| Compound | Space group | Functional | Calculated band gap [eV] |
|---|---|---|---|
| SrIr₂In₂ | I4/mmm, no. 139 | r2SCAN+rVV10 | 0.00 |
| HfCoSi | Pnma | vdW-DF-cx | 0.00 |
| (PH4)(HI2) | Cm | HSE06 | 4.52 |
| C₁₂H₂₄N₂S₂ | P1̄, no. 2 | HSE06+D3(BJ) | 2.98 |